Calculated properties

Ag1 B2 Cu1 S4 in I-4 was studied in PBE, where its volume of the unit cell equals 245.8 Å³ and its number of atoms in the cell equals 16.
Within PBE, Ba3 Rh4 Sn4 in I-43m is found to have a conventional cell volume of 574.0 Å³, a number of atoms in the cell of 22 and a volume per atom of 26.09 Å³.
Ge2 Ti1 Zr1 in Cmmm was studied in PBE, where its conventional cell volume equals 142.4 Å³ and its number of formula units Z equals 2.
tetrataenite (FeNi) was studied in AM05, where its unit cell volume equals 21.44 Å³, its number of formula units Z equals 1 and its volume per atom equals 10.72 Å³.